DFT results

1. tetragonal Nb-Pd-Zn compound NbPdZn2 [#99]: r2SCAN meta-GGA volume of the conventional unit cell (Z = 20) 1201 Å³, volume per atom 15.01 Å³
2. trigonal Sc6C (scandium carbide) [#162]: DFT (PBEsol) volume of the unit cell (7 atoms) 149.4 Å³, volume per atom 21.34 Å³